DFT results

According to r2SCAN, Ni2PdSi2 [C2/m] has a states at the Fermi level per eV per atom of its element (Ni 3d) of 0.30, a states at the Fermi level per eV per atom of its element (Pd 4d) of 0.17 and a states at the Fermi level per eV per atom of its element (Si 3p) of 0.22.

At the PBEsol level, Ag2Zn [I4/mmm, No. 139] shows a lowest optical phonon at the zone centre (negative if imaginary) of 97.28 cm⁻¹.

At the HSE06 + spin-orbit coupling level, holes in Sr2Te3O8 [C2/c, No. 15] (remark: The holes are so heavy that they may hop rather than move in bands, which the calculation assumes) shows a highest power factor over relaxation time (300 K) of 3.8 ×10¹⁰ W/(m K² s).

At the r2SCAN shifted to the HSE06 gap level, InGa2CrSe6 [C2/c] shows a refractive index at long wavelengths of 3.00, an electronic permittivity of 8.98, a refractive index at 589 nm of 3.48, a birefringence at long wavelengths of 0.072, a birefringence at 589 nm of 0.149 and an onset of direct absorption at 1 per μm of 1.46 eV.

According to r2SCAN+rVV10 shifted to the HSE06 gap, TlSe-type TlS has a refractive index at long wavelengths of 2.96, an electronic permittivity of 8.77, a refractive index at 589 nm of 3.62, a birefringence at long wavelengths of 0.199, a birefringence at 589 nm of 0.034 and an onset of direct absorption at 1 per μm of 1.83 eV.

According to HSE06, Hf2VMoGa2 [P-4m2] has a bulk modulus of 162 GPa.

According to r2SCAN, RhPt2Al3 [P4/mmm] has a mean Bader basin volume (Rh) of 21.9 Å³, a mean Bader basin volume (Pt) of 23.5 Å³ and a mean Bader basin volume (Al) of 5.1 Å³.

According to HSE06, NbGe (001) [P2_13, No. 198] (7.6 Å thick film) has a work function of 4.08 eV.

According to r2SCAN+U, MnSnTeO6 [P-31c] has a mean electron mass of 0.34 electron masses.

According to r2SCAN, Cu3Mo3AsS3 [R-3, No. 148] has an energy of formation of -0.38 eV per atom.

According to r2SCAN+rVV10, BiClF8 [P-1] has an energy of formation of -1.51 eV per atom.

At the HSE06 level, Al3Si [Pm-3m] shows a calculated band gap of 0.00 eV.